First-principles data

formula	space group	case	theory	result
trigonal VHfTaC3	P-3m1	-	r2SCAN+SOC	cell volume per atom 10.8 Å3/atom
MgGa2Se4	R-3m	-	r2SCAN+rVV10 shifted to the HSE06 gap	theoretical absorption onset relative to the band gap 0.99 eV; E_onset (direct absorption, α = 10/μm) 3.47 eV; optical absorption coefficient for vertical transitions at a wavelength of 589 nm 0.68 per μm; ideal solar cell efficiency for a 0.5 μm thick absorber with direct absorption only 18.0 %
Sc3AsS2	Immm	-	HSE06 with spin-orbit coupling	theoretical band-gap energy 0.00 eV
orthorhombic lithium hydrazinium fluoroberyllate	Pna2_1	-	r²SCAN	N 2p PDOS per atom integrated over occupied states 3.8; centroid of the occupied N 2p PDOS (E_VBM = 0) -5.70 eV; H 1s PDOS per atom integrated over occupied states 0.4; centroid of the occupied H 1s PDOS (E_VBM = 0) -6.70 eV; F 2p PDOS per atom integrated over occupied states 5.7; centroid of the occupied F 2p PDOS (E_VBM = 0) -3.08 eV
monoclinic RbSb2	C2/m	H_i, in the growth that favours it most	r2SCAN+rVV10 with HSE06 band edges	midgap formation energy 1.54 eV
TlCrPa2O8	Cmmm	-	HSE	theoretical band-gap energy 3.01 eV
LaAuGa	P-6m2	-	r²SCAN	electric field gradient Vzz at Ga 7.76 ×10²¹ V/m²; quadrupole asymmetry parameter for gallium 0.00; magnitude of the Ga quadrupole coupling constant 32.1 MHz; frequency of the uppermost Ga NQR line 16.0 MHz
tetragonal CoMnPa2O8	I-4	-	r2SCAN+U	Nv at 300 K 7.3e+19 cm⁻³; spacing between the uppermost valence band and the next one of like spin 0.21 eV; absolute energy difference between the majority- and minority-spin VBMs 0.36 eV